We ran hybrid DFT (HSE06) on monoclinic Ga2S3 (Cc) (+2.4% biaxial strain in the (001) plane, other dimensions held) and found that its theoretical lowest direct band-gap energy E_dir is 2.886 eV. Measurements on unstrained Ga2S3 (Cc) find a band gap of 3.2 eV.

We ran hybrid DFT (HSE06) on a Cl-for-O substitution in monoclinic ZnWO4 (Wyckoff site 4g, x = 0.24, y = 0.12, z = 0.6) and found that its (1+/0) donor level above the valence band is 3.39 eV, its (1+/0) donor level below the conduction band is 0.99 eV, its (0/1-) acceptor level above the valence band is 3.59 eV and its (0/1-) acceptor level below the conduction band is 0.80 eV.

We ran r²SCAN+rVV10 on rhombohedral Bi1 Rb4 Se8 Sm3 (No. 166) and found that its average electron effective mass is 0.68 mₑ.

We ran DFT (r2SCAN) on tetragonal Al2 Au1 Ir2 Mn1 Ti2 (No. 115) and found that its Au 5d orbital occupancy per atom is 9.5, its normalized first moment of the occupied Au 5d projected density of states about EF is -6.10 eV, its Al 3p orbital occupancy per atom is 2.5 and its normalized first moment of the occupied Al 3p projected density of states about EF is -4.21 eV.

When monoclinic C4 Co1 Eu2 Yb1 (No. 12) is calculated with DFT (r2SCAN), the ρλ product along the least favorable axis is 64.2 ×10⁻¹⁶ Ω m².

When tetragonal Ga3 La2 Sc1 (No. 123) is calculated with DFT (r2SCAN), the c33 is 103.5 GPa, the c44 is 44.50 GPa, the Poisson's ratio (Voigt–Reuss–Hill average) is 0.278, the longitudinal sound speed in the polycrystalline material is 4.166 km s⁻¹, the polycrystalline transverse sound velocity is 2.309 km s⁻¹ and the Debye temperature derived from elastic moduli is 265.7 K.

When monoclinic Cs1 In1 Te2 (No. 15) is calculated with DFT (PBEsol), the formation energy is -0.71 eV per atom.

When ZnNiCr4O8 (Cm) is calculated with r²SCAN+U shifted to the HSE06 gap, the direct optical absorption onset E_onset at 1 μm⁻¹ is 3.91 eV, the theoretical absorption onset relative to the band gap is 0.04 eV, the direct optical absorption onset E_onset at 10 μm⁻¹ is 4.73 eV, the absorption coefficient at 589 nm from direct transitions is 0.00 per μm and the ideal PCE at 0.5 μm absorber thickness (direct transitions only) is 0.1 %.

When hexagonal Cr1 N3 Sr3 (No. 176) is calculated with HSE06+SOC, the undoped Seebeck coefficient α at room temperature (scattering rate ∝ DOS) is -8 uV/K, the undoped Seebeck coefficient α at 600 K (scattering rate ∝ DOS) is -18 uV/K and the undoped Seebeck coefficient α at 900 K (scattering rate ∝ DOS) is -20 uV/K.

We ran r²SCAN+U on a neutral F vacancy in monoclinic F7 V1 Y1 (No. 14) (lattice site 4e, (x, y, z) = (0.04, 0.74, 0.95), at the F-rich chemical potential) and found that its total magnetic moment change ΔM is 1 μB.

When trigonal La2 Ru1 Sr1 (No. 164) is calculated with DFT (r2SCAN), the interband contribution to ε2 at 0.5 eV is 57, the interband contribution to ε2 at 0.75 eV is 33, the interband contribution to ε2 at 1 eV is 21, the interband contribution to ε2 at 1.25 eV is 18, the interband contribution to ε2 at 1.5 eV is 18 and the interband contribution to ε2 at 2 eV is 17.

When a Mg-for-Dy substitution in tetragonal Dy1 P1 S4 (No. 142) (on the 8a site, fractional coordinates 0, 0.25, 0.38) is calculated with r²SCAN with HSE06 band edges, the ZPL (e⁻ capture at q = 0) is 2.44 eV, the structural relaxation energy after a defect of charge 0 captures an electron is 0.52 eV, the mean phonon energy ħω for electron capture at q = 0 is 37 meV, the lower bound on the electron–phonon coupling strength (Huang–Rhys S) for electron capture at defect charge 0 is 14.3, the classical energy barrier to non-radiative electron capture by the defect in charge state 0 is 1.76 eV and the Eem (radiative e⁻ capture, initial charge 0) is 1.92 eV.

When monoclinic Fe3 La1 O7 Sr1 (No. 4) is calculated with r²SCAN+U, the bulk modulus B is 95 GPa.

When orthorhombic Hf1 Li2 O3 (No. 71) is calculated with DFT (r2SCAN), the crystallographic density Dx is 6.77 g cm⁻³, the ΔE vs. competing phases is 10 meV per atom and the cohesive energy (E_coh) is 6.00 eV per atom. Measurements on Hf1 Li2 O3 (Cc) find a density of 6.54 g/cm³ (directly measured, not X-ray density).

We ran DFT (LDA) on the (110) surface of Ba3LaO4 (Pmn21) (11.5 Å film) (remark: doubtful: it includes the strain energy of another functional's geometry) and found that its surface energy σ is 0.37 J/m².

We ran DFT (r2SCAN) on Y5AuGa4 (P4/mmm) and found that its bulk modulus B is 74 GPa.

We ran r²SCAN shifted to the HSE06 gap on orthorhombic Ge1 Li4 Se4 (No. 63) and found that its index of refraction along a at a wavelength of 589 nm is 2.38, its refractive index n along [010] at λ = 589 nm is 2.34 and its refractive index n in the crystallographic c direction at λ = 589 nm is 2.36.

We ran DFT (PBEsol) on tetragonal Al2 Ga2 In1 Sb5 (No. 119) (remark: without LO-TO splitting) and found that its ω_max(Γ) is 326 cm^-1.

We ran DFT (r2SCAN) on orthorhombic Ca2 Nb2 O7 (No. 36) (remark: signs depend on the cell's orientation) and found that its electro-optic coefficient r33 is -16.6 pm/V, its electro-optic coefficient r51 is -8.34 pm/V, its electro-optic coefficient r13 is -7.93 pm/V, its electro-optic coefficient r23 is -5.35 pm/V and its electro-optic coefficient r42 is -1.78 pm/V.

When Na2ZnSiSe4 (I-4) (at 6 GPa) is calculated with TASK, the average electron effective mass is 0.85 mₑ.

When TmAuIn (P-62m) is calculated with DFT (r2SCAN) (remark: metallic, and in good metals electrons carry most of the heat), the K/G is 2.19, the longitudinal speed of sound is 3.61 km s⁻¹, the transverse sound velocity is 1.92 km s⁻¹, the average sound velocity is 2.15 km s⁻¹, the TD is 229 K and the theoretical minimum κL is 0.53 W/(m·K).

When orthorhombic Co2 Ir1 Mo1 (No. 38) is calculated with DFT (r2SCAN), the elastic stiffness constant C11 is 498 GPa, the elastic stiffness constant C12 is 134 GPa, the elastic stiffness constant C13 is 150 GPa, the elastic stiffness constant C22 is 490 GPa, the elastic stiffness constant C23 is 170 GPa and the elastic stiffness constant C33 is 458 GPa.

We ran DFT (PBEsol) on monoclinic S1 Se1 Sn3 Te1 (No. 8) and found that its lowest Γ-point phonon frequency excluding acoustic modes (imaginary reported as negative) is 30.57 cm^-1.

We ran DFT (r2SCAN) on Hf4InC2Te (P-6m2) and found that its atomic volume is 17.6 Å^3/atom.